{"compound": "Na5IO4Cl2", "space_group": "Amm2", "method": "r²SCAN", "unit-cell volume [Å³]": 464.2, "number of atoms in the cell": 24}
{"compound": "TiPtAu2", "space_group": "P4/mmm", "method": "LDA", "unit-cell volume (4 atoms) [Å³]": 63.28}
{"compound": "KNb3O8", "space_group": "Cmcm", "method": "HSE", "unit-cell volume [Å³]": 729.1, "number of formula units Z": 4}
{"compound": "V2PdSi2", "space_group": "P4/mbm", "method": "PET-OMat-S (machine-learned potential)", "unit-cell volume [Å³]": 135.7, "number of atoms in the cell": 10}
{"compound": "NaCaP", "space_group": "F-43m", "method": "r²SCAN+rVV10", "unit-cell volume [Å³]": 305.8, "number of atoms in the cell": 12}
{"compound": "Ce7Ni3", "space_group": "P6_3mc", "method": "AM05", "unit-cell volume (Z = 2) [Å³]": 440.0}
{"compound": "Ta3InC", "space_group": "Pm-3m", "method": "LDA", "unit-cell volume (Z = 1) [Å³]": 77.83}
{"compound": "HfSiO4", "space_group": "Cmmm", "method": "LAK", "unit-cell volume (12 atoms) [Å³]": 122.4}
{"compound": "Zr4C2AsO", "space_group": "R-3m", "method": "SevenNet-l3i5 (machine-learned potential)", "unit-cell volume (hexagonal axes, 24 atoms) [Å³]": 355.4}
{"compound": "In4Al2PAs5", "space_group": "P3m1", "method": "GGA-PBEsol", "unit-cell volume (12 atoms) [Å³]": 310.0}
{"compound": "AsNO", "space_group": "I2_12_12_1", "method": "PET-OMat-S (machine-learned potential)", "unit-cell volume (Z = 4) [Å³]": 187.8}
{"compound": "Li6NiCo2O6F3", "space_group": "P2_1/c", "method": "r²SCAN+U", "unit-cell volume (36 atoms) [Å³]": 289.4, "volume per atom [Å³]": 8.040}
{"compound": "Ga4SiSe4", "space_group": "I-4", "method": "HSE", "unit-cell volume (18 atoms) [Å³]": 442.3}
{"compound": "NaSr3BiO6", "space_group": "R-3c", "method": "r²SCAN", "unit-cell volume (hexagonal axes, 66 atoms) [Å³]": 1008, "volume per atom [Å³]": 15.27}
{"compound": "Ca2Cu3", "space_group": "Immm", "method": "r²SCAN+rVV10", "unit-cell volume (10 atoms) [Å³]": 195.0}
{"compound": "CaZnAs", "space_group": "C2/m", "method": "r²SCAN+rVV10+SOC", "unit-cell volume (Z = 4) [Å³]": 268.2}